Calculated properties

| compound | symmetry | functional | remark | result |
|---|---|---|---|---|
| orthorhombic YbRhGe | Pnma, No. 62 | r2SCAN meta-GGA | - | unit-cell volume 220.8 Å³; number of formula units Z 4 |
| cubic Be3As2 | Ia-3, No. 206 | r2SCAN+rVV10 | - | unit-cell volume (80 atoms) 1182 Å³ |
| rhombohedral Ba2Mg4Ni6Cu3 | R-3m, No. 166 | r2SCAN meta-GGA | - | unit-cell volume (hexagonal axes, Z = 3) 817.2 Å³; volume per atom 18.16 Å³ |
| tetragonal Ra2FeNbO6 | I4/mmm, No. 139 | r2SCAN meta-GGA | - | unit-cell volume (40 atoms) 560.8 Å³ |
| Y2ScAlN4 | P2/m | PET-OMAD-S (machine-learned potential) | - | unit-cell volume (8 atoms) 96.43 Å³ |
| orthorhombic ReAg | Cmmm, No. 65 | TPSS | - | unit-cell volume (Z = 2) 63.35 Å³ |
| monoclinic Th2CdZnAs2N2 | P2/m, No. 10 | r2SCAN+rVV10 | - | unit-cell volume 317.1 Å³; number of formula units Z 2 |
| triclinic Y2W2O9 | P-1, No. 2 | r2SCAN meta-GGA | - | unit-cell volume 319.8 Å³; number of atoms in the cell 26 |
| Ti2MnIr2AuGa2 | Pmm2 | r2SCAN meta-GGA | - | unit-cell volume (Z = 1) 118.3 Å³ |
| orthorhombic Sc3AlO | Pmmm, No. 47 | SevenNet-l3i5 (machine-learned potential) | doubtful: it relaxed to a cell whose proportions differ from the given one's by over 8% | unit-cell volume 86.50 Å³; number of atoms in the cell 5 |
| Mg6Ir2Cu | P-3m1 | GGA-PBEsol | - | unit-cell volume (Z = 1) 147.2 Å³ |
| C15 TiCo2 | - | GGA-PBEsol | - | unit-cell volume 281.0 Å³; number of atoms in the cell 24 |
| Cu2CoPbSe4 | I-42m | GGA-PBEsol | - | unit-cell volume (16 atoms) 358.2 Å³; volume per atom 22.39 Å³ |
| tetragonal Cs2NiPdCl6 | P4/mmm, No. 123 | r2SCAN+U+rVV10 | - | unit-cell volume 243.9 Å³; number of formula units Z 1 |
| Rh3AgCu4 | Cm | SevenNet-0 (machine-learned potential) | - | unit-cell volume (Z = 2) 218.5 Å³; volume per atom 13.66 Å³ |
| triclinic C10H13BiCl2O2 | P-1, No. 2 | r2SCAN+rVV10 | - | unit-cell volume 603.7 Å³; number of atoms in the cell 56 |